DFT results

Pt3Zn2Al (space group Cmmm) / r2SCAN meta-GGA / 5d orbital population per Pt atom (occupied states): 9.2 / occupied Pt 5d band centre relative to E$_F$: -3.99 eV / 3d orbital population per Zn atom (occupied states): 10 / occupied Zn 3d band centre relative to E$_F$: -7.75 eV / 3p orbital population per Al atom (occupied states): 2.4 / occupied Al 3p band centre relative to E$_F$: -5.20 eV
GaSnBr$_3$ (space group No. 161) / r2SCAN+rVV10 / 4s orbital population per Ga atom (occupied states): 1.9 / centroid of the occupied Ga 4s PDOS (E$_{VBM}$ = 0): -2.83 eV / 4p orbital population per Ga atom (occupied states): 0.9 / 5s orbital population per Sn atom (occupied states): 1.9 / centroid of the occupied Sn 5s PDOS (E$_{VBM}$ = 0): -4.92 eV / 5p orbital population per Sn atom (occupied states): 1.5
Sr$_3$LaFe$_2$Ta$_2$O$_{12}$ (space group No. 1) / r2SCAN+U / 5d orbital population per La atom (occupied states): 1.1 / centroid of the occupied La 5d PDOS (E$_{VBM}$ = 0): -4.66 eV / 4f orbital population per La atom (occupied states): 0.2 / centroid of the occupied La 4f PDOS (E$_{VBM}$ = 0): -3.65 eV / 3d orbital population per Fe atom (occupied states): 5.9 / centroid of the occupied Fe 3d PDOS (E$_{VBM}$ = 0): -5.47 eV
HgCdTe2 (space group Pbcn) / r2SCAN+rVV10 / 5d orbital population per Hg atom (occupied states): 9.9 / centroid of the occupied Hg 5d PDOS (E$_{VBM}$ = 0): -6.74 eV / 4d orbital population per Cd atom (occupied states): 10 / centroid of the occupied Cd 4d PDOS (E$_{VBM}$ = 0): -8.16 eV / 5s orbital population per Te atom (occupied states): 1.9 / centroid of the occupied Te 5s PDOS (E$_{VBM}$ = 0): -10.60 eV
Cd$_2$As$_2$PI (space group No. 15) / r2SCAN+rVV10 / 5p orbital population per I atom (occupied states): 5.6 / centroid of the occupied I 5p PDOS (E$_{VBM}$ = 0): -2.63 eV
Zr$_5$In$_3$S (space group No. 193) / r2SCAN meta-GGA / 4d orbital population per Zr atom (occupied states): 3.0 / occupied Zr 4d band centre relative to E$_F$: -1.82 eV / 5s orbital population per In atom (occupied states): 1.1 / occupied In 5s band centre relative to E$_F$: -5.86 eV / 5p orbital population per In atom (occupied states): 2.4 / occupied In 5p band centre relative to E$_F$: -1.95 eV
Ba$_3$Ir$_4$Ge$_{16}$ (space group No. 139) / r2SCAN meta-GGA / 4p orbital population per Ge atom (occupied states): 2.7 / occupied Ge 4p band centre relative to E$_F$: -3.53 eV
Ba$_3$U$_2$PuO$_9$ (space group No. 12) / r2SCAN+U / 6d orbital population per Pu atom (occupied states): 1.3 / centroid of the occupied Pu 6d PDOS (E$_{VBM}$ = 0): -5.55 eV / 5f orbital population per Pu atom (occupied states): 5.3 / centroid of the occupied Pu 5f PDOS (E$_{VBM}$ = 0): -1.30 eV / 2p orbital population per O atom (occupied states): 4.8 / centroid of the occupied O 2p PDOS (E$_{VBM}$ = 0): -5.03 eV
Fe$_7$Ni$_5$P$_4$ (space group No. 1) / r2SCAN meta-GGA / 3d orbital population per Fe atom (occupied states): 6.8 / occupied Fe 3d band centre relative to E$_F$: -2.76 eV / 3d orbital population per Ni atom (occupied states): 8.9 / occupied Ni 3d band centre relative to E$_F$: -2.41 eV / 3p orbital population per P atom (occupied states): 3.9 / occupied P 3p band centre relative to E$_F$: -5.92 eV
Y$_2$Ru$_2$In (space group No. 127) / r2SCAN meta-GGA / 4d orbital population per Y atom (occupied states): 1.9 / occupied Y 4d band centre relative to E$_F$: -2.24 eV / 4d orbital population per Ru atom (occupied states): 7.5 / occupied Ru 4d band centre relative to E$_F$: -2.01 eV / 5s orbital population per In atom (occupied states): 1.1 / occupied In 5s band centre relative to E$_F$: -6.28 eV
Ba13Sn8Si6P22 (space group I-42m) / r2SCAN+rVV10 / 3p orbital population per P atom (occupied states): 4.2 / centroid of the occupied P 3p PDOS (E$_{VBM}$ = 0): -2.33 eV
LaZn2Al2 (space group P4/nmm) / r2SCAN meta-GGA / 5d orbital population per La atom (occupied states): 2.6 / occupied La 5d band centre relative to E$_F$: -2.05 eV / 4f orbital population per La atom (occupied states): 0.1 / occupied La 4f band centre relative to E$_F$: -1.56 eV / 3d orbital population per Zn atom (occupied states): 9.9 / occupied Zn 3d band centre relative to E$_F$: -7.53 eV
C$_8$H$_{12}$N$_2$O$_8$Zn (space group No. 14) / r2SCAN+rVV10 / 2p orbital population per N atom (occupied states): 3.2 / centroid of the occupied N 2p PDOS (E$_{VBM}$ = 0): -5.22 eV / 1s orbital population per H atom (occupied states): 0.4 / centroid of the occupied H 1s PDOS (E$_{VBM}$ = 0): -7.50 eV / 3d orbital population per Zn atom (occupied states): 10 / centroid of the occupied Zn 3d PDOS (E$_{VBM}$ = 0): -4.95 eV
BaMn$_2$Am$_2$O$_7$ (space group No. 139) / r2SCAN+U / 5p orbital population per Ba atom (occupied states): 5.9 / occupied Ba 5p band centre relative to E$_F$: -12.16 eV / 3d orbital population per Mn atom (occupied states): 4.9 / occupied Mn 3d band centre relative to E$_F$: -4.41 eV / 6d orbital population per Am atom (occupied states): 1.2 / occupied Am 6d band centre relative to E$_F$: -4.32 eV
C$_{17}$H$_{12}$BrFN$_2$O$_2$ (space group No. 2) / r2SCAN+rVV10 / 2p orbital population per N atom (occupied states): 3.3 / centroid of the occupied N 2p PDOS (E$_{VBM}$ = 0): -6.00 eV / 4p orbital population per Br atom (occupied states): 5.0 / centroid of the occupied Br 4p PDOS (E$_{VBM}$ = 0): -2.69 eV / 2p orbital population per F atom (occupied states): 5.2 / centroid of the occupied F 2p PDOS (E$_{VBM}$ = 0): -6.26 eV
BiInSe3 (space group Cmc21) / r2SCAN+rVV10 / 4p orbital population per Se atom (occupied states): 4.5 / centroid of the occupied Se 4p PDOS (E$_{VBM}$ = 0): -2.22 eV
SrAg$_3$Ge (space group No. 129) / r2SCAN meta-GGA / 4d orbital population per Ag atom (occupied states): 9.8 / occupied Ag 4d band centre relative to E$_F$: -5.23 eV / 4s orbital population per Ge atom (occupied states): 1.6 / occupied Ge 4s band centre relative to E$_F$: -8.86 eV / 4p orbital population per Ge atom (occupied states): 3.7 / occupied Ge 4p band centre relative to E$_F$: -2.81 eV
BaMnGe$_2$Cl$_8$ (space group No. 2) / r2SCAN+U+rVV10 / 5p orbital population per Ba atom (occupied states): 6.0 / centroid of the occupied Ba 5p PDOS (E$_{VBM}$ = 0): -12.11 eV / 3d orbital population per Mn atom (occupied states): 5.2 / centroid of the occupied Mn 3d PDOS (E$_{VBM}$ = 0): -3.03 eV / 4s orbital population per Ge atom (occupied states): 1.9 / centroid of the occupied Ge 4s PDOS (E$_{VBM}$ = 0): -5.65 eV
Y$_2$PdGa (space group No. 11) / r2SCAN meta-GGA / 4p orbital population per Ga atom (occupied states): 2.5 / occupied Ga 4p band centre relative to E$_F$: -1.74 eV
MnGa2MoO6 (space group C2/c) / r2SCAN+U / 3d orbital population per Mn atom (occupied states): 5.2 / centroid of the occupied Mn 3d PDOS (E$_{VBM}$ = 0): -2.36 eV / 4s orbital population per Ga atom (occupied states): 0.5 / centroid of the occupied Ga 4s PDOS (E$_{VBM}$ = 0): -7.21 eV / 4p orbital population per Ga atom (occupied states): 0.7 / centroid of the occupied Ga 4p PDOS (E$_{VBM}$ = 0): -5.11 eV
Na$_6$AgCl$_8$ (space group No. 225) / r2SCAN meta-GGA / 4d orbital population per Ag atom (occupied states): 9.6 / occupied Ag 4d band centre relative to E$_F$: -3.15 eV / 3p orbital population per Cl atom (occupied states): 5.7 / occupied Cl 3p band centre relative to E$_F$: -2.15 eV
AgAu$_9$Sn$_2$ (space group No. 2) / r2SCAN meta-GGA / 5p orbital population per Sn atom (occupied states): 2.6 / occupied Sn 5p band centre relative to E$_F$: -3.57 eV
Ba3Sr2Ca2 (space group C2/m) / r2SCAN meta-GGA / 5p orbital population per Ba atom (occupied states): 6.0 / occupied Ba 5p band centre relative to E$_F$: -14.62 eV
Sc$_2$InP (space group No. 166) / r2SCAN meta-GGA / 3d orbital population per Sc atom (occupied states): 1.8 / occupied Sc 3d band centre relative to E$_F$: -2.14 eV / 5s orbital population per In atom (occupied states): 1.4 / occupied In 5s band centre relative to E$_F$: -5.14 eV / 5p orbital population per In atom (occupied states): 2.3 / occupied In 5p band centre relative to E$_F$: -1.75 eV